Simulation summary

## SrYF5 (C2/c)
r2SCAN results
ΔHf: -4.4 eV atom⁻¹